| Formula | Symmetry | Case | Functional | Remark | Result |
|---|---|---|---|---|---|
| Cu<sub>2</sub>HgGeSe<sub>3</sub>S | Cm | CB electrons | r²SCAN+SOC | The undoped crystal's own electrons and holes change the coefficient by 10 μV/K or more up to 10¹⁸ per cm³ at 300 K, up to 10¹⁹ at 600 K and up to 10¹⁹ at 900 K, and the second set's often at heavier doping and lower temperature too. Those values hang on the gap, and on giving electrons and holes the same relaxation time. r2SCAN usually makes a gap too narrow. HSE06 gives these bands a gap of 0.58 eV | thermoelectric power (TEP) at room temperature with doping of 1e+18 per cubic centimetre -95 μV K⁻¹; thermoelectric power (TEP) at room temperature with doping of 1e+19 per cubic centimetre -58 μV K⁻¹; thermoelectric power (TEP) at room temperature with doping of 1e+20 per cubic centimetre -54 μV K⁻¹ |
| zinc molybdenum nitride (Zn<sub>3</sub>MoN<sub>4</sub>) | Pmn2<sub>1</sub> | mobile holes (h⁺) | r²SCAN+SOC | - | thermoelectric power (TEP) at room temperature with doping of 1e+18 per cubic centimetre 555 μV K⁻¹; thermoelectric power (TEP) at room temperature with doping of 1e+19 per cubic centimetre 358 μV K⁻¹; thermoelectric power (TEP) at room temperature with doping of 1e+20 per cubic centimetre 176 μV K⁻¹; thermoelectric power (TEP) at room temperature with doping of 1e+21 per cubic centimetre 80 μV K⁻¹ |
| brannerite-type MgV<sub>2</sub>O<sub>6</sub> | C2/m | mobile holes (h⁺) | r²SCAN+SOC | - | thermoelectric power (TEP) at room temperature with doping of 1e+18 per cubic centimetre 723 μV K⁻¹; thermoelectric power (TEP) at room temperature with doping of 1e+19 per cubic centimetre 524 μV K⁻¹; thermoelectric power (TEP) at room temperature with doping of 1e+20 per cubic centimetre 327 μV K⁻¹; thermoelectric power (TEP) at room temperature with doping of 1e+21 per cubic centimetre 139 μV K⁻¹ |
| BaAs<sub>2</sub>O<sub>6</sub> | C2/c | mobile holes (h⁺) | HSE06+SOC | - | thermoelectric power (TEP) at room temperature with doping of 1e+18 per cubic centimetre 661 μV K⁻¹; thermoelectric power (TEP) at room temperature with doping of 1e+19 per cubic centimetre 463 μV K⁻¹; thermoelectric power (TEP) at room temperature with doping of 1e+20 per cubic centimetre 265 μV K⁻¹; thermoelectric power (TEP) at room temperature with doping of 1e+21 per cubic centimetre 83 μV K⁻¹ |
| TmBi<sub>2</sub>O<sub>4</sub>Br | P4/mmm | mobile holes (h⁺) | r²SCAN+SOC | - | thermoelectric power (TEP) at room temperature with doping of 1e+18 per cubic centimetre 577 μV K⁻¹; thermoelectric power (TEP) at room temperature with doping of 1e+19 per cubic centimetre 380 μV K⁻¹; thermoelectric power (TEP) at room temperature with doping of 1e+20 per cubic centimetre 195 μV K⁻¹; thermoelectric power (TEP) at room temperature with doping of 1e+21 per cubic centimetre 77 μV K⁻¹ |
| luzonite-type In<sub>0.25</sub>Ga<sub>0.75</sub>N | - | mobile holes (h⁺) | HSE06+SOC | - | thermoelectric power (TEP) at room temperature with doping of 1e+18 per cubic centimetre 652 μV K⁻¹; thermoelectric power (TEP) at room temperature with doping of 1e+19 per cubic centimetre 454 μV K⁻¹; thermoelectric power (TEP) at room temperature with doping of 1e+20 per cubic centimetre 260 μV K⁻¹; thermoelectric power (TEP) at room temperature with doping of 1e+21 per cubic centimetre 94 μV K⁻¹ |
| PbSO<sub>3</sub> | P2<sub>1</sub>/m | mobile holes (h⁺) | HSE06+SOC | - | thermoelectric power (TEP) at room temperature with doping of 1e+18 per cubic centimetre 586 μV K⁻¹; thermoelectric power (TEP) at room temperature with doping of 1e+19 per cubic centimetre 388 μV K⁻¹; thermoelectric power (TEP) at room temperature with doping of 1e+20 per cubic centimetre 197 μV K⁻¹; thermoelectric power (TEP) at room temperature with doping of 1e+21 per cubic centimetre 54 μV K⁻¹ |
| huntite-type TmAl<sub>3</sub>(BO<sub>3</sub>)<sub>4</sub> | - | CB electrons | r²SCAN+SOC | - | thermoelectric power (TEP) at room temperature with doping of 1e+18 per cubic centimetre -695 μV K⁻¹; thermoelectric power (TEP) at room temperature with doping of 1e+19 per cubic centimetre -497 μV K⁻¹; thermoelectric power (TEP) at room temperature with doping of 1e+20 per cubic centimetre -301 μV K⁻¹; thermoelectric power (TEP) at room temperature with doping of 1e+21 per cubic centimetre -120 μV K⁻¹ |
| vacancy-ordered double perovskite Cs2SnCl6 | Fm-3m | holes | r²SCAN+SOC | - | thermoelectric power (TEP) at room temperature with doping of 1e+18 per cubic centimetre 734 μV K⁻¹; thermoelectric power (TEP) at room temperature with doping of 1e+19 per cubic centimetre 535 μV K⁻¹; thermoelectric power (TEP) at room temperature with doping of 1e+20 per cubic centimetre 338 μV K⁻¹; thermoelectric power (TEP) at room temperature with doping of 1e+21 per cubic centimetre 149 μV K⁻¹ |
| tetragonal SiS<sub>2</sub> | I-42d | mobile holes (h⁺) | r²SCAN+SOC | - | thermoelectric power (TEP) at room temperature with doping of 1e+18 per cubic centimetre 638 μV K⁻¹; thermoelectric power (TEP) at room temperature with doping of 1e+19 per cubic centimetre 441 μV K⁻¹; thermoelectric power (TEP) at room temperature with doping of 1e+20 per cubic centimetre 251 μV K⁻¹; thermoelectric power (TEP) at room temperature with doping of 1e+21 per cubic centimetre 101 μV K⁻¹ |
| sodium indium selenide (NaInSe<sub>2</sub>) | R-3m | mobile holes (h⁺) | HSE06+SOC | - | thermoelectric power (TEP) at room temperature with doping of 1e+18 per cubic centimetre 660 μV K⁻¹; thermoelectric power (TEP) at room temperature with doping of 1e+19 per cubic centimetre 463 μV K⁻¹; thermoelectric power (TEP) at room temperature with doping of 1e+20 per cubic centimetre 273 μV K⁻¹; thermoelectric power (TEP) at room temperature with doping of 1e+21 per cubic centimetre 97 μV K⁻¹ |
| ordered MgSiAs<sub>1.5</sub>P<sub>0.5</sub> | C2 | CB electrons | HSE06+SOC | - | thermoelectric power (TEP) at room temperature with doping of 1e+18 per cubic centimetre -355 μV K⁻¹; thermoelectric power (TEP) at room temperature with doping of 1e+19 per cubic centimetre -170 μV K⁻¹; thermoelectric power (TEP) at room temperature with doping of 1e+20 per cubic centimetre -56 μV K⁻¹ |
| Ag2HgSiTe4 | I-42m | holes | HSE06+SOC | - | thermoelectric power (TEP) at room temperature with doping of 1e+18 per cubic centimetre 400 μV K⁻¹; thermoelectric power (TEP) at room temperature with doping of 1e+19 per cubic centimetre 228 μV K⁻¹; thermoelectric power (TEP) at room temperature with doping of 1e+20 per cubic centimetre 97 μV K⁻¹; thermoelectric power (TEP) at room temperature with doping of 1e+21 per cubic centimetre 43 μV K⁻¹ |
| mercury aluminum selenide (HgAl<sub>2</sub>Se<sub>4</sub>) | Fd-3m | mobile holes (h⁺) | HSE06+SOC | - | thermoelectric power (TEP) at room temperature with doping of 1e+18 per cubic centimetre 583 μV K⁻¹; thermoelectric power (TEP) at room temperature with doping of 1e+19 per cubic centimetre 387 μV K⁻¹; thermoelectric power (TEP) at room temperature with doping of 1e+20 per cubic centimetre 210 μV K⁻¹; thermoelectric power (TEP) at room temperature with doping of 1e+21 per cubic centimetre 75 μV K⁻¹ |
| BaSi(PO<sub>4</sub>)<sub>2</sub> | C2/m | CB electrons | HSE06+SOC | - | thermoelectric power (TEP) at room temperature with doping of 1e+18 per cubic centimetre -410 μV K⁻¹; thermoelectric power (TEP) at room temperature with doping of 1e+19 per cubic centimetre -218 μV K⁻¹; thermoelectric power (TEP) at room temperature with doping of 1e+20 per cubic centimetre -71 μV K⁻¹ |
| Zn2HfO4 | C2/m | holes | HSE06+SOC | - | thermoelectric power (TEP) at room temperature with doping of 1e+18 per cubic centimetre 577 μV K⁻¹; thermoelectric power (TEP) at room temperature with doping of 1e+19 per cubic centimetre 382 μV K⁻¹; thermoelectric power (TEP) at room temperature with doping of 1e+20 per cubic centimetre 213 μV K⁻¹; thermoelectric power (TEP) at room temperature with doping of 1e+21 per cubic centimetre 110 μV K⁻¹ |
| Hg3S2F2 | I213 | electrons | HSE06+SOC | - | thermoelectric power (TEP) at room temperature with doping of 1e+18 per cubic centimetre -357 μV K⁻¹; thermoelectric power (TEP) at room temperature with doping of 1e+19 per cubic centimetre -171 μV K⁻¹; thermoelectric power (TEP) at room temperature with doping of 1e+20 per cubic centimetre -49 μV K⁻¹ |
| magnesium indium tantalum oxide (Mg<sub>2</sub>InTaO<sub>6</sub>) | R3 | CB electrons | r²SCAN+SOC | - | thermoelectric power (TEP) at room temperature with doping of 1e+18 per cubic centimetre -615 μV K⁻¹; thermoelectric power (TEP) at room temperature with doping of 1e+19 per cubic centimetre -417 μV K⁻¹; thermoelectric power (TEP) at room temperature with doping of 1e+20 per cubic centimetre -225 μV K⁻¹; thermoelectric power (TEP) at room temperature with doping of 1e+21 per cubic centimetre -77 μV K⁻¹ |
| Rb<sub>3</sub>Sb<sub>2</sub>Br<sub>9</sub> | P-3m1 | mobile holes (h⁺) | HSE06+SOC | - | thermoelectric power (TEP) at room temperature with doping of 1e+18 per cubic centimetre 531 μV K⁻¹; thermoelectric power (TEP) at room temperature with doping of 1e+19 per cubic centimetre 333 μV K⁻¹; thermoelectric power (TEP) at room temperature with doping of 1e+20 per cubic centimetre 140 μV K⁻¹; thermoelectric power (TEP) at room temperature with doping of 1e+21 per cubic centimetre 26 μV K⁻¹ |
| calcium indium oxide (CaIn<sub>2</sub>O<sub>4</sub>) | Cmcm | mobile holes (h⁺) | r²SCAN+SOC | - | thermoelectric power (TEP) at room temperature with doping of 1e+18 per cubic centimetre 742 μV K⁻¹; thermoelectric power (TEP) at room temperature with doping of 1e+19 per cubic centimetre 544 μV K⁻¹; thermoelectric power (TEP) at room temperature with doping of 1e+20 per cubic centimetre 348 μV K⁻¹; thermoelectric power (TEP) at room temperature with doping of 1e+21 per cubic centimetre 164 μV K⁻¹ |
| Ag2TeSe2S | Cc | electrons | HSE06+SOC | - | thermoelectric power (TEP) at room temperature with doping of 1e+18 per cubic centimetre -478 μV K⁻¹; thermoelectric power (TEP) at room temperature with doping of 1e+19 per cubic centimetre -291 μV K⁻¹; thermoelectric power (TEP) at room temperature with doping of 1e+20 per cubic centimetre -145 μV K⁻¹; thermoelectric power (TEP) at room temperature with doping of 1e+21 per cubic centimetre -51 μV K⁻¹ |
| cubic NaClO<sub>3</sub> | - | CB electrons | r²SCAN+SOC | The electrons are so heavy that they may hop rather than move in bands, which the calculation assumes | thermoelectric power (TEP) at room temperature with doping of 1e+18 per cubic centimetre -812 μV K⁻¹; thermoelectric power (TEP) at room temperature with doping of 1e+19 per cubic centimetre -613 μV K⁻¹; thermoelectric power (TEP) at room temperature with doping of 1e+20 per cubic centimetre -415 μV K⁻¹; thermoelectric power (TEP) at room temperature with doping of 1e+21 per cubic centimetre -215 μV K⁻¹ |
| V<sub>2</sub>O<sub>3</sub>(SeO<sub>4</sub>)<sub>2</sub> | C2/c | CB electrons | HSE06+SOC | - | thermoelectric power (TEP) at room temperature with doping of 1e+18 per cubic centimetre -630 μV K⁻¹; thermoelectric power (TEP) at room temperature with doping of 1e+19 per cubic centimetre -433 μV K⁻¹; thermoelectric power (TEP) at room temperature with doping of 1e+20 per cubic centimetre -243 μV K⁻¹; thermoelectric power (TEP) at room temperature with doping of 1e+21 per cubic centimetre -92 μV K⁻¹ |
| Cs<sub>2</sub>Al<sub>2</sub>Si<sub>3</sub>O<sub>10</sub> | Fdd2 | mobile holes (h⁺) | HSE06+SOC | - | thermoelectric power (TEP) at room temperature with doping of 1e+18 per cubic centimetre 677 μV K⁻¹; thermoelectric power (TEP) at room temperature with doping of 1e+19 per cubic centimetre 479 μV K⁻¹; thermoelectric power (TEP) at room temperature with doping of 1e+20 per cubic centimetre 284 μV K⁻¹; thermoelectric power (TEP) at room temperature with doping of 1e+21 per cubic centimetre 103 μV K⁻¹ |